Simulation summary

compound  symmetry  system  functional  remark  result
AsPO2F6  P-1  -  r2SCAN+D3(BJ)  without LO-TO splitting  highest-frequency Γ mode without LO–TO splitting 1205 cm⁻¹
elpasolite ScNaCs2F6  -  oxygen dopant on a fluorine site (O_F)  r2SCAN with HSE06 band edges  -  emission FWHM at 300 K for electron capture in charge state 0 0.76 eV
6H-Ru2FeBa3O9  -  -  HSE06  -  calculated E_gap 0.00 eV
YAu2Ga  P63/mmc  -  r2SCAN  -  (ρλ)_max (worst transport axis) 17.6 ×10⁻¹⁶ Ω m²
Zn4RuY5  P4/mmm  -  r2SCAN  -  reflectance dip wavelength 420 nm; R at the reflectance dip 44 %
Pm-3m YbHg(100) on R-3c IrF3(01-12)  -  -  r2SCAN+rVV10  this method failed a lab check: work of separation  ideal work of separation (W_sep) 3.86 J/m²
Zn2LaBaGe2  P-3m1  -  r2SCAN  -  bulk elastic modulus 59 GPa
YZnAl  P63/mmc  (10-10) surface, ending in half a plane of Y over ZnAl  r2SCAN  -  outward relaxation of surface Y atoms relative to the slab center -0.35 angstrom
TaAg3Te4(100) surface  P-43m  top layer half a layer of Ag, then 2 Te  r2SCAN+rVV10  -  E_surf 0.40 J/m²
R3m BaTiO3(11-20)/Pca21 HfO2(110) interface  -  -  r2SCAN+rVV10 with HSE06 band edges  -  barrier height for holes going from BaTiO3 to HfO2 0.58 eV; barrier height for electrons going from HfO2 to BaTiO3 -1.80 eV
L12 Rh3V  -  -  PET-MAD-S 1.6 (machine-learned potential)  without LO-TO splitting  highest-frequency Γ mode without LO–TO splitting 236 cm⁻¹
Pb2Mg2Ba  P4/nmm  -  r2SCAN + SOC  The undoped crystal's own electrons and holes change the coefficient by 10 μV/K or more up to 10²¹ per cm³ at 300 K, up to 10²¹ at 600 K and up to 10²¹ at 900 K, and the second set's often at heavier doping and lower temperature too. Those values, of which some even have their sign reversed, hang on the overlap, and on giving electrons and holes the same relaxation time. r2SCAN can close a real gap. HSE06 gives these bands no gap  σ/τ (undoped, 300 K) 240 ×10¹⁸ per Ω m s; σ/τ (undoped, 600 K) 230 ×10¹⁸ per Ω m s; σ/τ (undoped, 900 K) 220 ×10¹⁸ per Ω m s
Rb2Co2O3  Pnma  -  HSE06  -  calculated smallest valence-to-conduction band separation at the same k-point 2.79 eV
TiGeSi  Imm2  -  BEEF-vdW  -  average volume per atom 15.2 Å3/atom
Al5ZnHf2  Pbam  -  r2SCAN  -  average volume per atom 16.5 Å3/atom
B20 RuGe(111) surface  P213  top layer Ge, then Ru, from the bulk band edges  r2SCAN  -  surface ionization potential (IP) 4.56 eV
SnCdCa2Br8  P2/m  -  r2SCAN+rVV10  -  occupied Br 4p band centre relative to the VBM -2.31 eV
ordered Mg0.5Hg0.5Se  R3m  -  r2SCAN + SOC  The undoped crystal's own electrons and holes change the coefficient by 10 μV/K or more up to 10¹⁸ per cm³ at 600 K and up to 10¹⁹ at 900 K, and the second set's often at heavier doping and lower temperature too. Those values, of which some even have their sign reversed, hang on the gap, and on giving electrons and holes the same relaxation time. r2SCAN usually makes a gap too narrow. HSE06 gives these bands a gap of 1.00 eV  Seebeck coefficient S of the undoped material at 300 K -741 μV/K; Seebeck coefficient S of the undoped material at 600 K -389 μV/K; Seebeck coefficient S of the undoped material at 900 K -262 μV/K
CrB-type CaSi  -  -  r2SCAN  metallic, and in good metals electrons carry most of the heat  κe (Wiedemann–Franz, 300 K) 20 W/mK; bulk-to-shear modulus ratio 1.36; longitudinal elastic wave velocity (vl) 6.86 km s⁻¹; speed of sound (transverse waves) 4.18 km s⁻¹; average elastic wave velocity vm 4.62 km s⁻¹; Debye temperature 479 K; κ_min 1.0 W/mK
MoTi5  P6/mmm  -  r2SCAN  -  formation energy per atom 0.04 eV/atom
Ca3SeS2  Immm  -  r2SCAN  -  selenium electric field gradient (Vzz) 1.24 ×10²¹ V/m²; Se quadrupolar asymmetry parameter ηQ 0.07; sulfur electric field gradient (Vzz) -0.28 ×10²¹ V/m²; S quadrupolar asymmetry parameter ηQ 0.52; modulus of the sulfur nuclear quadrupole coupling e²Qq/h 0.469 MHz; highest ν_NQR(S) 0.245 MHz
Ni2Co2Fe  R-3m  -  PBEsol  without LO-TO splitting  highest-frequency Γ mode without LO–TO splitting 298 cm⁻¹
ZrScN  P-6m2  +0.75% biaxial strain parallel to (11-20)  r2SCAN+SOC  -  average volume per atom 16.1 Å3/atom
V3Ti4  P21/m  -  r2SCAN  -  (ρλ)_max (worst transport axis) 22.5 ×10⁻¹⁶ Ω m²